Computed values

alpha-PbO2-type GeO2, (010) plane strained biaxially by -3%, remaining dimensions unchanged | r2SCANh | computed bandgap 4.72 eV [expt.: unstrained GeO2 (rutile, P42/mnm): band gap = 4.68 eV]
HfRhSi2 (Pmn21) | HSE06 | computed bandgap 0.00 eV
In7N2P5 (R3m, rhombohedral) | r2SCAN | computed bandgap 0.00 eV
Mn3Hf5 (P4/mmm, tetragonal) | PBEsol | computed bandgap 0.00 eV